Simulation summary

crystal; space group; theory; result
skutterudite iridium triarsenide; -; HSE06 hybrid DFT; "computed least direct gap 0.80 eV; computed band gap with spin-orbit coupling 0.78 eV; computed least direct gap with spin-orbit coupling 0.83 eV"
C₂₂H₂₄N₄O₄Zn; P1̄; r²SCAN+rVV10; computed least direct gap 1.88 eV